First-principles data

cubic GdPd2In (space group #225) / r2SCAN, harmonic, at constant volume / C_V(298 K) from r2SCAN harmonic phonons: 98.0 J/(mol K)
monoclinic Au3Sn2Sb2 (space group #12) / r2SCAN+rVV10 / E_above_hull: 29 meV atom⁻¹ / E_coh per atom: 3.50 eV per atom / electronic density of states at the Fermi level N(E_F): 0.38 per eV per atom / bare linear specific-heat coefficient γ_b: 6.37 mJ/(mol K²) / ρ_calc: 10.61 g cm⁻³ / E_form (SOC): -0.083 eV per atom
monoclinic Sc6SiTe3Se2 (space group #12) / r2SCAN / E_above_hull: 4 meV atom⁻¹ / E_coh per atom: 4.84 eV per atom / electronic density of states at the Fermi level N(E_F): 0.52 per eV per atom / bare linear specific-heat coefficient γ_b: 14.9 mJ/(mol K²) / ρ_calc: 5.05 g cm⁻³ / E_form (SOC): -1.442 eV per atom
tetragonal ZnMn4N5 (space group #87) / r2SCAN, harmonic, at constant volume / C_V(298 K) from r2SCAN harmonic phonons: 202 J/(mol K)